Simulation summary

compound & space group & method & result \\
\hline
rhombohedral Si$_5$C$_3$Ge$_2$ & R3m & PET-OMat-S (machine-learned potential) & unit cell volume (hexagonal axes, 30 atoms) 416.4 Å³ \\
triclinic C$_{12}$H$_{12}$Br$_4$CuN$_2$ & P-1 & r2SCAN+D3(BJ) & unit-cell volume (Z = 1) 374.5 Å³ \\
tetragonal Ba$_2$Hf$_2$O$_5$S & I4/mmm & PBE & cell volume V 328.5 Å³; number of formula units Z 2 \\
monoclinic MgCdRh$_2$Ge & Cm & PET-OMat-S (machine-learned potential) & conventional cell volume 178.3 Å³; number of formula units Z 2; volume per atom 17.83 Å³ \\
orthorhombic Co$_9$Rh & Amm2 & PET-OMat-S (machine-learned potential) & conventional cell volume (20 atoms) 224.3 Å³; volume per atom 11.22 Å³ \\
tetragonal Hf$_3$SiO$_8$ & I-42m & PET-OMAD-S (machine-learned potential) & unit cell volume 249.4 Å³; number of formula units Z 2 \\
tetragonal ordered Hf$_{0.5}$Ti$_{0.5}$Au & P4mm & LDA & unit cell volume 68.55 Å³; number of atoms in the cell 4; volume per atom 17.14 Å³ \\
AsTe2 & P-3m1 & r2SCAN & unit cell volume (3 atoms) 83.99 Å³ \\
CaBi2O6 & P-31m & r2SCAN & volume of the conventional unit cell 132.7 Å³; number of atoms in the cell 9 \\
trigonal MgNi$_2$Bi & P-3 & r2SCAN+rVV10 & cell volume 561.6 Å³; number of atoms in the cell 32; volume per atom 17.55 Å³ \\
rhombohedral Zr$_3$Ge$_3$N$_8$ & R3 & PBE & cell volume (hexagonal axes, Z = 3) 578.8 Å³; volume per atom 13.78 Å³ \\
cubic TiPdPb & F-43m & r2SCAN & volume of the conventional unit cell 246.4 Å³; number of atoms in the cell 12 \\
Zr3Hg & Pm-3n & PBEsol & cell volume (Z = 2) 167.9 Å³; volume per atom 20.99 Å³ \\
tetragonal ThNI (thorium nitride iodide) & P4/nmm & HSE06+D3(BJ) & volume of the unit cell 146.6 Å³; number of formula units Z 2; volume per atom 24.44 Å³ \\
orthorhombic Hf$_3$TiSe$_8$ & Pmm2 & MACE-MPA-0 (machine-learned potential) & volume of the unit cell 365.0 Å³; number of formula units Z 1 \\
tetragonal ordered Ca$_{0.5}$Sr$_{0.5}$O$_2$ & I422 & PBEsol+D3 & cell volume V (12 atoms) 147.8 Å³ \\